Simulation summary

Q: What does optB88-vdW give for cubic Rh₃Ir (No. 221) (-3% uniaxial strain along [001])?
A: The density of states within about 0.2 eV of the Fermi level is 1.335 states/eV per atom, the mean Fermi velocity is 4.875 10⁵ m/s, the energy relative to the unstrained cell is 13.44 meV/atom and the uniaxial stress, positive in tension is -9.956 GPa.